TiIr3/ZnO(10-10)
functional: r²SCAN
interfacial energy: 1.29 J m-2

Cd3Hg3S2Se4 (space group P3m1)
functional: B3LYP
computed smallest valence-to-conduction band gap at the same k-point: 0.771 eV

ordered Ga0.25Al1.75O3 (space group R-3), Si at the Ga position (SiGa), growth conditions giving the lowest defect formation energy
functional: r2SCAN with HSE06 band edges
midgap formation energy: 0.81 eV

Rb2SeBr6 (space group Fm-3m), cell parameters taken from Rb2SeCl6
functional: r²SCAN
remark: doubtful
orientationally averaged effective hole mass (harmonic average): 0.858 m₀

YTiSbO6 (space group P312), at T = 300 K
functional: r²SCAN
median mean free path of heat-carrying phonons: 41 nm
median heat-carrier speed: 3.4 km/s
thermal-conductivity-weighted median phonon lifetime: 11 ps

Na2CN2 (space group C2/m), mobile electrons
functional: r2SCAN + spin-orbit coupling
Seebeck coefficient α for a doping density of 1e+18/cm³ at 900 K: -590 uV/K
Seebeck coefficient α for a doping density of 1e+19/cm³ at 900 K: -392 uV/K
Seebeck coefficient α for a doping density of 1e+20/cm³ at 900 K: -203 uV/K
Seebeck coefficient α for a doping density of 1e+21/cm³ at 900 K: -63 uV/K

potassium cerium vanadium sulfide (K2Ce2VS6) (space group C2/m)
functional: r2SCAN+rVV10 shifted to the HSE06 gap
refractive index n (λ → ∞): 3.51
optical dielectric constant: 12.3
index of refraction n for 589 nm light: 2.92
long-wavelength birefringence: 1.691
Δn(589 nm): 0.722
optical absorption edge at 1 μm⁻¹ (direct transitions only): 0.30 eV

rubidium lithium iridium fluoride (RbLiIrF6) (space group P312)
functional: SevenNet-0 (machine-learned potential)
elastic stiffness coefficient c44: 10.86 GPa
ν_H: 0.332
polycrystalline longitudinal sound velocity: 3.045 km/s
transverse acoustic velocity v_T in polycrystalline form: 1.526 km/s
Debye temperature from elastic wave velocities: 197.6 K

SrCaBiSbO6 (space group P222)
functional: HSE
computed band gap E_g: 3.21 eV

Ta3PoI7 (space group P3m1)
functional: r2SCAN+rVV10
average Bader volume per Ta atom: 16.2 Å³
average Bader volume per Po atom: 36.2 Å³
average Bader volume per I atom: 39.1 Å³

dreyerite (BiVO4), Bi self-interstitial (Bi_i)
functional: HSE
transition level ε(+3/+2) measured from the VBM: 2.81 eV
transition level ε(+3/+2) measured down from the CBM: 0.93 eV

strontium indium selenide (SrIn2Se4) (space group Fddd)
functional: r2SCANh
computed band gap E_g: 2.72 eV

chromium niobium vanadium oxide (CrNbVO6) (space group P42nm)
functional: r2SCAN+U
total magnetic moment per atom: 0.44 Bohr magnetons per atom

barium strontium lanthanum fluoride (Ba3SrLa8F32) (space group P1)
functional: PBE0
mass per unit volume: 5.72 g/cm³
energy above the convex hull of competing phases: 19 meV per atom

strontium platinum zinc nitride (Sr2PtZnN) (space group P21/m)
functional: r²SCAN
average volume per atom: 22.2 Å^3/atom

BiSO3F(010) (space group P21/m), t_film = 14.2 Å
functional: GGA-PBEsol
surface ionization energy: 6.25 eV